Simulation summary

compound; space group; theory; result
rock salt ZrC; -; DFT (LDA); unit-cell volume (8 atoms) 99.53 Å³
CSi3; P3m1, #156; revTPSS; unit-cell volume (Z = 1) 57.90 Å³
YScGaN3; P3m1; DFT (LDA); cell volume V (6 atoms) 67.71 Å³
SnSiO4; P2; MACE-MPA-0 (machine-learned potential); "unit cell volume 285.5 Å³; number of formula units Z 3"
GaS; R3m, #160; PET-MAD-S 1.6+D3(BJ) (machine-learned potential); "cell volume (hexagonal axes) 256.2 Å³; number of formula units Z 6"
Fe9Lu2B; P6/mmm, #191; DFT-r2SCAN; "volume of the unit cell (24 atoms) 325.4 Å³; volume per atom 13.56 Å³"
Ga2Cu2Te3S; C2, #5; r2SCAN+rVV10; "unit cell volume 393.3 Å³; number of formula units Z 2; volume per atom 24.58 Å³"
LuYSi2O7; C2/m, #12; MACE-MPA-0 (machine-learned potential); "cell volume 575.1 Å³; number of atoms in the cell 44"
Ta2Cd2O7; C2/m, #12; DFT-r2SCAN; "unit cell volume 343.1 Å³; number of formula units Z 2"
LaRu2Ge2; I4/mmm; SCAN+rVV10; "unit cell volume 184.2 Å³; number of formula units Z 2"
TaZr3C4; Pm-3m, #221; PET-MAD-S 1.6 (machine-learned potential); "unit cell volume (8 atoms) 100.3 Å³; volume per atom 12.54 Å³"
Ca3GeO; Pnma, #62; DFT-r2SCAN; conventional cell volume (Z = 4) 417.4 Å³
Cs2YbBr3Cl; Immm; DFT-PBEsol; "unit-cell volume 523.4 Å³; number of formula units Z 2"
BiCs3; P6_3/mmc, #194; DFT-r2SCAN; "conventional cell volume (8 atoms) 439.5 Å³; volume per atom 54.94 Å³"
Ge4SeTe3; Pm, #6; PET-MAD-S 1.6 (machine-learned potential); "unit cell volume 215.8 Å³; number of formula units Z 1"
Ni3MgAs2; C2/m, #12; DFT-r2SCAN; cell volume (Z = 6) 501.5 Å³